{"formula": "GaAl7O12", "sg": "R-3, no. 148", "xc": "r2SCAN", "orientationally averaged static dielectric constant ε(0)": 10.2, "average polar optical phonon energy ħω_po [meV]": 103, "mean phonon energy [meV]": 61}
{"formula": "CoAs2 (cobalt diarsenide)", "sg": "P21/c, no. 14", "xc": "r2SCAN", "remark": "By 300 K the gap moves by over half of itself, which is too much for a theory of second order", "orientationally averaged static dielectric constant ε(0)": 37.3, "average polar optical phonon energy ħω_po [meV]": 38, "mean phonon energy [meV]": 27}